Formula	Symmetry	Theory	Result
CuScO3	P63/mmc, hexagonal	r2SCAN meta-GGA	cell volume V 107.1 Å³; number of atoms in the cell 10
HfPtNi2Si4	Pm	DFT (PBEsol)	cell volume V (8 atoms) 111.0 Å³; volume per atom 13.88 Å³
ZrF4	I4/mmm, tetragonal	r2SCAN+rVV10	cell volume V 131.7 Å³; number of atoms in the cell 10
BaMgBO3F	P-6	DFT (PBE)	cell volume V 97.14 Å³; number of formula units Z 1; volume per atom 13.88 Å³
Mg2BeCd3Te6	P3m1	DFT (PBEsol)	cell volume V (Z = 1) 383.3 Å³
Pb2Sn2S3Se	Cm, monoclinic	HSE06 hybrid DFT	cell volume V (16 atoms) 427.2 Å³
Ba2AgCuS4	P4/mmm, tetragonal	r2SCAN meta-GGA	cell volume V (8 atoms) 202.0 Å³
sphalerite (ZnS)	-	DFT (PBE)	cell volume V (8 atoms) 161.3 Å³; volume per atom 20.16 Å³
PbUO4	R-3m	r2SCAN meta-GGA	cell volume V (hexagonal axes) 253.3 Å³; number of formula units Z 3
B19 VPt	Pmma, orthorhombic	MEAM (force field)	cell volume V (4 atoms) 56.16 Å³
Pr3PdPt8	R3m, rhombohedral	r2SCAN meta-GGA	cell volume V (hexagonal axes) 683.3 Å³; number of atoms in the cell 36
CuBeAuSiTe4	I-4, tetragonal	HSE06+D3	cell volume V 398.4 Å³; number of atoms in the cell 16
GaSn2	Fm-3m, cubic	DFT-LDA	cell volume V 306.1 Å³; number of atoms in the cell 12
Pd3CuAu4	Cmmm, orthorhombic	PET-OMAD-S (machine-learned potential)	cell volume V (16 atoms) 245.5 Å³; volume per atom 15.34 Å³
V2MnGa	Immm, orthorhombic	r2SCAN meta-GGA	cell volume V (Z = 2) 110.1 Å³; volume per atom 13.76 Å³
LaPtCuSi2	I-4m2, tetragonal	r2SCAN meta-GGA	cell volume V 177.2 Å³; number of formula units Z 2